Computed values

Compound; Symmetry; Theory; Result
Ca4O10Ti3; Pbca; DFT-r2SCAN; "energy of the self-trapped electron level below the conduction band edge 1.05 eV; stabilization energy due to electron self-trapping 0.02 eV; Ti-centered electron polaron level depth 1.05 eV"
wolframite-type O4ScTa; P2/c; DFT-r2SCAN; "energy of the self-trapped electron level below the conduction band edge 1.19 eV; stabilization energy due to electron self-trapping 0.41 eV; self-trapping energy of a metal- or metalloid-centered electron polaron 0.41 eV"
AlBiO6Te; P312; DFT-r2SCAN; "energy of the self-trapped electron level below the conduction band edge 2.15 eV; stabilization energy due to electron self-trapping 0.78 eV"